DFT results

orthorhombic C1 Ge3 Pb4 (space group Amm2)
functional: MACE-MPA-0 (machine-learned potential)
conventional cell volume (16 atoms): 454.4 Å³

monoclinic As2 Ga1 Li1 O7 (space group C2)
functional: DFT (r2SCAN)
conventional cell volume (22 atoms): 248.6 Å³

tetragonal Hg1 Mn1 Te2 (space group P-4m2)
functional: PET-OMat-S (machine-learned potential)
remark: not the ground state
conventional cell volume (4 atoms): 136.2 Å³

cubic F6 Pb1 Sr1 (space group Fm-3m)
functional: DFT (PBEsol)
conventional cell volume: 714.0 Å³
number of formula units Z: 4
volume per atom: 22.31 Å³

monoclinic Fe4 Ni1 Pd2 Pt2 (space group C2/m)
functional: DFT (r2SCAN)
conventional cell volume (18 atoms): 242.8 Å³

cubic Li2 Na1 (space group Fd-3m)
functional: DFT (r2SCAN)
conventional cell volume: 650.4 Å³
number of atoms in the cell: 24

rhombohedral Cr1 N4 Ti3 (space group R-3m)
functional: DFT (PBEsol)
conventional cell volume (hexagonal axes): 217.4 Å³
number of atoms in the cell: 24

orthorhombic Ge3 O8 Sn1 (space group Cmmm)
functional: rigid-ion Morse (force field)
conventional cell volume (24 atoms): 240.2 Å³